Compound & Symmetry & Method & Result \\
\hline
CsCl-type silver monofluoride & - & DFT-LDA & cell volume V (2 atoms) 24.77 Å³ \\
triclinic Sm$_3$AuO$_6$ & P$\bar{1}$ & r2SCANh & cell volume V (10 atoms) 143.7 Å³ \\
orthorhombic Ag$_2$PdPt$_5$ & Amm2 & r²SCAN & cell volume V (16 atoms) 251.2 Å³ \\
ZnInAlSe4 & I-4 & r2SCAN+rVV10 & cell volume V (Z = 2) 352.7 Å³; volume per atom 25.19 Å³ \\
rhombohedral Nb$_4$Ru & R$\bar{3}$m & r²SCAN & cell volume V (hexagonal axes) 254.2 Å³; number of formula units Z 3 \\
orthorhombic C$_7$H$_{13}$Cl$_2$N & P2$_1$2$_1$2$_1$ & r2SCAN+D3(BJ)-ATM & cell volume V (Z = 4) 855.9 Å³; volume per atom 9.303 Å³ \\
Li3Ag & Fm-3m & GGA-PBEsol & cell volume V 258.2 Å³; number of formula units Z 4 \\
tetragonal KMg$_4$SbBi$_2$ & P4/mmm & DFT-LDA & cell volume V 236.4 Å³; number of atoms in the cell 8; volume per atom 29.55 Å³ \\
tetragonal MgSc$_3$Cu$_2$ & P4/mmm & PET-OMat-S (machine-learned potential) & cell volume V (6 atoms) 116.1 Å³; volume per atom 19.35 Å³ \\
orthorhombic PdNiGe$_2$ & Pmn2$_1$ & GGA-PBEsol & cell volume V 116.3 Å³; number of formula units Z 2; volume per atom 14.54 Å³ \\
monoclinic InSb$_3$Te$_6$ & P2$_1$/m & r2SCAN+rVV10 & cell volume V 667.4 Å³; number of formula units Z 2; volume per atom 33.37 Å³ \\
NiPd2 & P-3m1 & r2SCAN+rVV10 & cell volume V 40.92 Å³; number of formula units Z 1; volume per atom 13.64 Å³ \\
trigonal TlHgRhI$_6$ & P312 & r²SCAN & cell volume V 358.7 Å³; number of atoms in the cell 9 \\
tetragonal TaTi$_2$AlB & P4/mmm & DFT-LDA & cell volume V 75.11 Å³; number of atoms in the cell 5 \\
rock-salt thorium monocarbide & Fm$\bar{3}$m & r²SCAN & cell volume V 154.3 Å³; number of atoms in the cell 8 \\
monoclinic Li$_5$RuO$_4$ & C2/m & r²SCAN & cell volume V 200.4 Å³; number of atoms in the cell 20; volume per atom 10.02 Å³ \\